Computed values

| Crystal | Symmetry | Functional | Result |
|---|---|---|---|
| Ba3MgPu2O9 | P-3m1 | r²SCAN+U | unit cell volume (15 atoms) 230.5 Å³; volume per atom 15.37 Å³ |
| Ag$_{4}$ZnCuAl$_{2}$ intermetallic | Cmmm | DFT-PBEsol | unit cell volume (Z = 2) 242.0 Å³; volume per atom 15.12 Å³ |
| thallium copper titanium telluride TlCuTiTe$_{3}$ | Cmcm | DFT-r2SCAN | unit cell volume 654.5 Å³; number of atoms in the cell 24 |
| Sb2OSe2 | P4/nmm | PBE+D3(BJ) | volume of the conventional unit cell (Z = 2) 218.0 Å³ |
| La$_{2}$Hf$_{2}$O$_{7}$ (lanthanum hafnate) | C2/m | M06-SX | cell volume 396.7 Å³; number of atoms in the cell 22 |
| tin silicide SnSi$_{2}$ | Fm-3m | DFT-PBEsol | conventional cell volume (12 atoms) 270.9 Å³; volume per atom 22.58 Å³ |
| In5P3SO2 | Pmm2 | DFT (LDA) | unit-cell volume (11 atoms) 261.3 Å³; volume per atom 23.76 Å³ |
| Cd2I3 | P-3m1 | r²SCAN+rVV10 | volume of the unit cell 363.2 Å³; number of atoms in the cell 10 |
| SnHgLi$_{2}$S$_{3}$Te | Cm | DFT-HSE06 | unit cell volume (16 atoms) 399.2 Å³ |
| geikielite (MgTiO3) | R-3 | RPBE | cell volume V (hexagonal axes, Z = 6) 324.9 Å³ |
| beryllium cadmium sulfide BeCd$_{6}$S$_{7}$ | R3m | DFT-HSE06 | unit cell volume (hexagonal axes) 1005 Å³; number of atoms in the cell 42 |
| indium rhodium vanadium oxide InRhVO$_{6}$ | Pc | DFT-r2SCAN | volume of the conventional unit cell (72 atoms) 775.4 Å³ |
| scandium niobium germanide Sc$_{15}$NbGe$_{32}$ | Cm | DFT-r2SCAN | conventional cell volume 1749 Å³; number of atoms in the cell 96; volume per atom 18.22 Å³ |
| indium zirconium tin telluride InZr$_{2}$SnTe$_{2}$ | P-4m2 | DFT-r2SCAN | unit cell volume 146.2 Å³; number of atoms in the cell 6 |
| Hg4Zn4Se7Te | P3m1 | DFT-PBEsol | volume of the unit cell 420.0 Å³; number of formula units Z 1; volume per atom 26.25 Å³ |
| TiHfSe$_{2}$Te$_{2}$ | Pm | r²SCAN+D3(BJ) | unit cell volume (6 atoms) 157.9 Å³; volume per atom 26.32 Å³ |